First-principles data

r²SCAN+rVV10 run on ErSiO (P-3m1) (remark: 4f moments left out) finished: magnetic moment per formula unit = 0.00 μB